Calculated properties

When C3NNb4 (space group Fmm2, #42) is calculated with PET-OMat-S (machine-learned potential), the unit-cell volume is 371.1 Å³ and the number of formula units Z is 4.